Computed values

crystal, space group, theory, result
Zn4IrSc, #216, r²SCAN, electric field gradient (EFG) Vzz at scandium nuclei 0.00 ×10²¹ V/m²; electric field gradient (EFG) Vzz at iridium nuclei 0.00 ×10²¹ V/m²; electric field gradient (EFG) Vzz at zinc nuclei -1.91 ×10²¹ V/m²; Zn-site field-gradient asymmetry parameter 0.00; magnitude of the Zn quadrupole coupling constant 5.63 MHz; maximum zinc nuclear quadrupole resonance (NQR) frequency 1.69 MHz
Pd2InSi, Pmmn, r²SCAN, electric field gradient (EFG) Vzz at palladium nuclei 4.39 ×10²¹ V/m²; Pd-site field-gradient asymmetry parameter 0.79; magnitude of the Pd quadrupole coupling constant 70.1 MHz; maximum palladium nuclear quadrupole resonance (NQR) frequency 19.2 MHz; electric field gradient (EFG) Vzz at indium nuclei -5.96 ×10²¹ V/m²; In-site field-gradient asymmetry parameter 0.14
MgAg8Ga4, C2/m, r²SCAN, electric field gradient (EFG) Vzz at magnesium nuclei -0.22 ×10²¹ V/m²; Mg-site field-gradient asymmetry parameter 0.30; magnitude of the Mg quadrupole coupling constant 1.05 MHz; maximum magnesium nuclear quadrupole resonance (NQR) frequency 0.308 MHz
Ag3KCs2As2, #166, r2SCAN+rVV10, electric field gradient (EFG) Vzz at cesium nuclei 4.77 ×10²¹ V/m²; Cs-site field-gradient asymmetry parameter 0.00; magnitude of the Cs quadrupole coupling constant 0.396 MHz; maximum cesium nuclear quadrupole resonance (NQR) frequency 0.085 MHz; electric field gradient (EFG) Vzz at potassium nuclei -0.93 ×10²¹ V/m²; K-site field-gradient asymmetry parameter 0.00
Y3MgAgAu2Cd2, Amm2, r²SCAN, electric field gradient (EFG) Vzz at magnesium nuclei -0.08 ×10²¹ V/m²; Mg-site field-gradient asymmetry parameter 0.37; magnitude of the Mg quadrupole coupling constant 0.387 MHz; maximum magnesium nuclear quadrupole resonance (NQR) frequency 0.113 MHz; electric field gradient (EFG) Vzz at silver nuclei -2.73 ×10²¹ V/m²; Ag-site field-gradient asymmetry parameter 0.40
ZrZnCs2S4, #70, r2SCAN+rVV10, electric field gradient (EFG) Vzz at sulfur nuclei 6.53 ×10²¹ V/m²; S-site field-gradient asymmetry parameter 0.22; magnitude of the S quadrupole coupling constant 11.0 MHz; maximum sulfur nuclear quadrupole resonance (NQR) frequency 5.53 MHz
C15H8FNO2, P-1, r2SCAN+rVV10, electric field gradient (EFG) Vzz at nitrogen nuclei -5.40 ×10²¹ V/m²; N-site field-gradient asymmetry parameter 0.67; magnitude of the N quadrupole coupling constant 2.67 MHz; maximum nitrogen nuclear quadrupole resonance (NQR) frequency 2.45 MHz; electric field gradient (EFG) Vzz at fluorine nuclei 27.6 ×10²¹ V/m²; F-site field-gradient asymmetry parameter 0.15
GaNi4Sr2Ge3, #115, r²SCAN, electric field gradient (EFG) Vzz at strontium nuclei 1.26 ×10²¹ V/m²; Sr-site field-gradient asymmetry parameter 0.28; magnitude of the Sr quadrupole coupling constant 9.26 MHz; maximum strontium nuclear quadrupole resonance (NQR) frequency 1.53 MHz; electric field gradient (EFG) Vzz at gallium nuclei -3.69 ×10²¹ V/m²; Ga-site field-gradient asymmetry parameter 0.00